{"formula": "Mg2Ag4In3", "sg": "R-3m", "xc": "DFT-r2SCAN", "ratio of absorption cross-section to particle volume for a small sphere suspended in water at wavelengths of 400 to 700 nm [μm²/μm³]": 10, "ratio of absorption cross-section to particle volume for a small sphere suspended in water at wavelengths of 700 to 1350 nm [μm²/μm³]": 4.4}
{"formula": "BaB2HfO6", "sg": "R-3", "case": "+1% uniaxial strain along [11-20]", "xc": "DFT-HSE06", "softest optical mode frequency at q = 0 (negative if unstable) [cm-1]": 80.47}
{"formula": "rock-salt PbSe", "sg": "Fm-3m", "case": "Ta_{Pb} center, 1 in every 16 substituted", "xc": "r2SCAN+rVV10", "remark": "doubtful: it includes the strain energy of another functional's geometry", "substitution energy E_sub [eV]": 2.60}
{"formula": "ZrO2 with a RuSi overlayer", "xc": "DFT-r2SCAN", "remark": "a learned potential made the glass", "vacuum work function of the electrode cleaved from the insulator [eV]": 4.543, "W_sep (unrelaxed) [J/m²]": 1.669}
{"formula": "La4AuO7", "sg": "C2/m", "xc": "DFT-r2SCAN", "elastic stiffness constant C44 [GPa]": 30.7, "elastic stiffness constant C55 [GPa]": 52.6, "elastic stiffness constant C66 [GPa]": 75.8, "elastic stiffness constant C15 [GPa]": -14.2, "elastic stiffness constant C25 [GPa]": -13.7, "elastic stiffness constant C35 [GPa]": 19.8}
{"formula": "NaBaP3O9", "sg": "P2_12_12_1", "case": "Na_{i} center, Δμ at the growth limit of lowest defect ΔH_f", "xc": "r2SCAN with HSE06 band edges", "remark": "further charges may be stable", "formation energy (charge +1, Fermi level at VBM) [eV]": -3.38}
{"formula": "2H-WTe2", "case": "ε_[0001] = -0.8%, uniaxial", "xc": "vdW-DF-cx", "softest optical mode frequency at q = 0 (negative if unstable) [cm-1]": 29.77}
{"formula": "BaSr3O4", "sg": "Pm-3m", "case": "at 4 GPa", "xc": "DFT-PBEsol", "softest optical mode frequency at q = 0 (negative if unstable) [cm-1]": 74.08, "directionally averaged lattice thermal conductivity κ_L at 300 K [W/m-K]": 5.589, "mean phonon thermal conductivity κ_ph at 300 K, excluding phonon-isotope scattering [W/m-K]": 5.601}